crystal, space group, functional, result
LiLaCe2N4, Cmcm, r2SCAN meta-GGA, modulus of rigidity (G) 60.2 GPa; Young's modulus E 157 GPa; lateral contraction ratio ν 0.30; theoretical density 6.72 g cm⁻³; K 133 GPa; Ranganathan–Ostoja-Starzewski anisotropy index 0.72
wurtzite beryllium sulfide, -, r2SCAN+rVV10, modulus of rigidity (G) 69 GPa; Young's modulus E 168 GPa
B3 magnesium sulfide, -, r2SCAN meta-GGA, modulus of rigidity (G) 21 GPa; Young's modulus E 57 GPa
ordered Sn0.5Ge0.5Se, Pmn2_1, r2SCAN+rVV10, modulus of rigidity (G) 20.1 GPa; Young's modulus E 49.3 GPa; lateral contraction ratio ν 0.23; theoretical density 5.72 g cm⁻³; K 28.0 GPa; Ranganathan–Ostoja-Starzewski anisotropy index 1.5
LaNi4As3, P4/mmm, r2SCAN meta-GGA, modulus of rigidity (G) 29.7 GPa; Young's modulus E 81.1 GPa; lateral contraction ratio ν 0.36; theoretical density 7.79 g cm⁻³; K 82.8 GPa; Ranganathan–Ostoja-Starzewski anisotropy index 4.1
Ag2CuSbTe4, I-42m, r2SCAN+rVV10, modulus of rigidity (G) 12 GPa; Young's modulus E 33 GPa
La2Mg16Ga, R3m, r2SCAN meta-GGA, modulus of rigidity (G) 33.6 GPa; Young's modulus E 79.1 GPa; lateral contraction ratio ν 0.18; theoretical density 2.66 g cm⁻³; K 40.7 GPa; Ranganathan–Ostoja-Starzewski anisotropy index 0.06
Ca2Au2GaAl3, Cm, r2SCAN meta-GGA, modulus of rigidity (G) 47.0 GPa; Young's modulus E 117 GPa; lateral contraction ratio ν 0.24; theoretical density 6.53 g cm⁻³; K 72.9 GPa; Ranganathan–Ostoja-Starzewski anisotropy index 0.55
HfNi3, Pm-3m, r2SCAN meta-GGA, modulus of rigidity (G) 93 GPa; Young's modulus E 241 GPa
C9H8ClCoN3O3, Cc, r2SCAN+rVV10, modulus of rigidity (G) 10.4 GPa; Young's modulus E 27.4 GPa; lateral contraction ratio ν 0.32; theoretical density 1.84 g cm⁻³; K 16.5 GPa; Ranganathan–Ostoja-Starzewski anisotropy index 11
V2MoGe, P4_2/mmc, r2SCAN meta-GGA, modulus of rigidity (G) 116 GPa; Young's modulus E 296 GPa; lateral contraction ratio ν 0.27; theoretical density 8.09 g cm⁻³; K 218 GPa; Ranganathan–Ostoja-Starzewski anisotropy index 0.17
ZrMoSi, Pnma, r2SCAN meta-GGA, modulus of rigidity (G) 107 GPa; Young's modulus E 270 GPa; lateral contraction ratio ν 0.26; theoretical density 7.07 g cm⁻³; K 187 GPa; Ranganathan–Ostoja-Starzewski anisotropy index 0.47
NiTi3V2(PO4)6, R3, r2SCAN+U, modulus of rigidity (G) 66.1 GPa; Young's modulus E 171 GPa; lateral contraction ratio ν 0.29; theoretical density 3.32 g cm⁻³; K 137 GPa; Ranganathan–Ostoja-Starzewski anisotropy index 0.05
C14H12CoF2O6, P21/c, r2SCAN+rVV10, modulus of rigidity (G) 7.3 GPa; Young's modulus E 19.3 GPa; lateral contraction ratio ν 0.33; theoretical density 1.83 g cm⁻³; K 16.4 GPa; Ranganathan–Ostoja-Starzewski anisotropy index 2.7
Cu2MnSe4, Imma, r2SCAN meta-GGA, modulus of rigidity (G) 20.5 GPa; Young's modulus E 55.8 GPa; lateral contraction ratio ν 0.36; theoretical density 5.98 g cm⁻³; K 65.2 GPa; Ranganathan–Ostoja-Starzewski anisotropy index 0.97
Zr2CoZn, P4/mmm, r2SCAN meta-GGA, modulus of rigidity (G) 55.5 GPa; Young's modulus E 145 GPa; lateral contraction ratio ν 0.30; theoretical density 7.29 g cm⁻³; K 122 GPa; Ranganathan–Ostoja-Starzewski anisotropy index 0.28
Y2Pt9Ge, P4/mmm, r2SCAN meta-GGA, modulus of rigidity (G) 61.4 GPa; Young's modulus E 167 GPa; lateral contraction ratio ν 0.36; theoretical density 16.8 g cm⁻³; K 198 GPa; Ranganathan–Ostoja-Starzewski anisotropy index 0.56
Nb2Se, P4/nmm, r2SCAN+rVV10, modulus of rigidity (G) 46.9 GPa; Young's modulus E 118 GPa; lateral contraction ratio ν 0.26; theoretical density 7.71 g cm⁻³; K 63.6 GPa; Ranganathan–Ostoja-Starzewski anisotropy index 2.9
Fe2CoNi, Pmmm, r2SCAN meta-GGA, modulus of rigidity (G) 66 GPa; Young's modulus E 177 GPa
La3MgAl2, P-3m1, r2SCAN meta-GGA, modulus of rigidity (G) 27.6 GPa; Young's modulus E 68.6 GPa; lateral contraction ratio ν 0.24; theoretical density 4.75 g cm⁻³; K 44.1 GPa; Ranganathan–Ostoja-Starzewski anisotropy index 1.8
Ba3Pd2O7, I4/mmm, r2SCAN meta-GGA, modulus of rigidity (G) 57.7 GPa; Young's modulus E 149 GPa; lateral contraction ratio ν 0.29; theoretical density 6.96 g cm⁻³; K 117 GPa; Ranganathan–Ostoja-Starzewski anisotropy index 0.20
AgZnPdF6, C2/c, r2SCAN meta-GGA, modulus of rigidity (G) 15.1 GPa; Young's modulus E 41.3 GPa; lateral contraction ratio ν 0.37; theoretical density 5.16 g cm⁻³; K 44.7 GPa; Ranganathan–Ostoja-Starzewski anisotropy index 1.3
ZrFe6Ga6, Immm, r2SCAN meta-GGA, modulus of rigidity (G) 78 GPa; Young's modulus E 196 GPa
Sc3Ni6Si2, Im-3m, r2SCAN meta-GGA, modulus of rigidity (G) 86.1 GPa; Young's modulus E 216 GPa; lateral contraction ratio ν 0.26; theoretical density 6.04 g cm⁻³; K 149 GPa; Ranganathan–Ostoja-Starzewski anisotropy index 0.34